First-principles data

| crystal | symmetry | theory | unit cell volume [Å³] | number of formula units Z |
|---|---|---|---|---|
| vanadium tantalum carbide VTaC2 | P-6m2, hexagonal | GGA-PBE | 48.34 | 1 |